hexagonal PdAg$_3$ [P6$_3$/mmc] | r²SCAN | conventional cell volume (Z = 2) 133.0 Å³
rhombohedral MgLa$_2$HfO$_6$ [R$\bar{3}$] | GGA-PBEsol | volume of the conventional unit cell (hexagonal axes, 30 atoms) 386.6 Å³ | volume per atom 12.89 Å³